First-principles data

According to optB86b-vdW, NbFeSb (space group F-43m) has a cell volume V (12 atoms) of 207.7 Å³ and a volume per atom of 17.31 Å³.

According to r2SCAN+rVV10, 3R-MoSe$_2$ (space group R3m, No. 160) has a volume of the unit cell (hexagonal axes, 9 atoms) of 186.3 Å³ and a volume per atom of 20.70 Å³.

According to DFT (r2SCAN), Sn3Pb3Se2Te4 (space group Pm) has a unit cell volume (Z = 1) of 389.5 Å³ and a volume per atom of 32.46 Å³.

At the DFT (PBEsol) level, Zr$_2$TiC (space group P6$_3$/mmc, No. 194) shows a conventional cell volume (Z = 2) of 135.1 Å³.

At the AM05 level, RuAgBi$_2$O$_6$ (space group R3, No. 146) shows a unit-cell volume (hexagonal axes, 30 atoms) of 419.4 Å³.

According to DFT-LDA, Al$_2$CF$_2$ (space group P$\bar{3}$m1, No. 164) has a cell volume of 50.52 Å³, a number of atoms in the cell of 5 and a volume per atom of 10.10 Å³.

According to DFT (r2SCAN), MgTcB4 (space group Immm) has a unit-cell volume (12 atoms) of 103.9 Å³.

At the rVV10 level, I8BrCl3 (space group P1) shows a cell volume V of 453.5 Å³ and a number of formula units Z of 1.